Calculated properties

Y2Ni2Sn in Immm; DFT (r2SCAN); conventional cell volume: 198.4 Å³; number of formula units Z: 2; volume per atom: 19.84 Å³
orthorhombic CuGa$_{2}$Si$_{2}$ in Cmcm; DFT (r2SCAN); conventional cell volume (Z = 16): 1442 Å³; volume per atom: 18.03 Å³
monoclinic CsF$_{6}$Ge$_{2}$Na in Pm; hybrid DFT (HSE06); conventional cell volume: 247.4 Å³; number of formula units Z: 1; volume per atom: 24.74 Å³
KAuF4 in I4/mcm; SevenNet-l3i5 (machine-learned potential); conventional cell volume: 441.8 Å³; number of atoms in the cell: 24
VMoGeSi3 in Amm2; DFT-PBEsol; conventional cell volume: 160.1 Å³; number of atoms in the cell: 12
rhombohedral Pd$_{4}$S$_{7}$Se in R3; DFT (r2SCAN); conventional cell volume (hexagonal axes): 638.1 Å³; number of formula units Z: 3
rhombohedral AuCuLaMg in R3m; DFT (r2SCAN); conventional cell volume (hexagonal axes): 267.7 Å³; number of atoms in the cell: 12
hexagonal Nb$_{2}$S in P6$_{3}$/mmc; r²SCAN+D4; conventional cell volume (6 atoms): 100.6 Å³